DFT results

tetragonal Ca2 Ge4 Ni3 Ru1 (P-4m2); r2SCAN; quadrupole coupling size (Ru) 8.42 MHz; highest NQR line (Ru) 2.53 MHz
rhombohedral B1 Ca2 Ga1 Pt6 (R-3m); r2SCAN; quadrupole coupling size (Ga) 49.5 MHz; highest NQR line (Ga) 24.8 MHz; field gradient Vzz (B) -0.32 ×10²¹ V/m²; field gradient's asymmetry (B) 0.00; quadrupole coupling size (B) 0.314 MHz; highest NQR line (B) 0.157 MHz
tetragonal Ir1 Pd1 Zn1 Zr1 (I-4m2); r2SCAN; quadrupole coupling size (Pd) 67.3 MHz; highest NQR line (Pd) 20.2 MHz; field gradient Vzz (Zn) -0.87 ×10²¹ V/m²; field gradient's asymmetry (Zn) 0.00; quadrupole coupling size (Zn) 2.56 MHz; highest NQR line (Zn) 0.769 MHz
tetragonal Eu1 Gd1 H4 (P4/mmm); r2SCAN; quadrupole coupling size (Gd) 80.9 MHz; highest NQR line (Gd) 40.4 MHz; field gradient Vzz (H) 0.10 ×10²¹ V/m²; field gradient's asymmetry (H) 0.99; quadrupole coupling size (H) 0.0070 MHz; highest NQR line (H) 0.007 MHz
BaNi2Si (Pmmn); r2SCAN; quadrupole coupling size (Ni) 22.6 MHz; highest NQR line (Ni) 11.4 MHz; field gradient Vzz (Si) 3.60 ×10²¹ V/m²; field gradient's asymmetry (Si) 0.25
trigonal Co1 Cr1 Cu1 F6 (P-31c); r²SCAN+U; quadrupole coupling size (Co) 95.3 MHz; highest NQR line (Co) 20.4 MHz; field gradient Vzz (Cr) 0.83 ×10²¹ V/m²; field gradient's asymmetry (Cr) 0.00; quadrupole coupling size (Cr) 3.02 MHz; highest NQR line (Cr) 1.51 MHz
tetragonal Ge1 Ni1 Si2 Sr1 (I4mm); r2SCAN; quadrupole coupling size (Ni) 5.23 MHz; highest NQR line (Ni) 2.61 MHz; field gradient Vzz (Ge) -6.23 ×10²¹ V/m²; field gradient's asymmetry (Ge) 0.00; quadrupole coupling size (Ge) 29.5 MHz; highest NQR line (Ge) 4.92 MHz
monoclinic As1 Mg1 Mn2 O4 (C2/c); r²SCAN+U; quadrupole coupling size (As) 251 MHz; highest NQR line (As) 126 MHz
monoclinic As2 B1 Ni8 (C2/m); r2SCAN; quadrupole coupling size (As) 26.7 MHz; highest NQR line (As) 13.8 MHz
orthorhombic Cu1 La2 Pt2 (Immm); r2SCAN; quadrupole coupling size (Cu) 40.2 MHz; highest NQR line (Cu) 21.6 MHz
orthorhombic Cu1 Gd1 Rb1 Te3 (Cmcm); r²SCAN+rVV10; quadrupole coupling size (Gd) 93.5 MHz; highest NQR line (Gd) 48.1 MHz; field gradient Vzz (Cu) -1.53 ×10²¹ V/m²; field gradient's asymmetry (Cu) 0.21; quadrupole coupling size (Cu) 8.14 MHz; highest NQR line (Cu) 4.10 MHz
hexagonal In1 Mg1 Pt1 (P-62m); r2SCAN; quadrupole coupling size (In) 137 MHz; highest NQR line (In) 21.2 MHz
hexagonal Cr1 Ni1 P1 (P-62m); r2SCAN; quadrupole coupling size (Ni) 4.73 MHz; highest NQR line (Ni) 2.38 MHz
rhombohedral Bi2 Co1 O6 Zn1 (R3); r²SCAN+U; quadrupole coupling size (Co) 12.8 MHz; highest NQR line (Co) 2.73 MHz
monoclinic Fr2 Mo1 O2 S2 (C2/c); r²SCAN+rVV10; quadrupole coupling size (S) 5.40 MHz; highest NQR line (S) 2.98 MHz
monoclinic Cr1 Cu1 S4 Zr1 (Cm); r2SCAN; quadrupole coupling size (Cr) 7.50 MHz; highest NQR line (Cr) 3.81 MHz; field gradient Vzz (Zr) 3.38 ×10²¹ V/m²; field gradient's asymmetry (Zr) 0.67; quadrupole coupling size (Zr) 14.4 MHz; highest NQR line (Zr) 4.02 MHz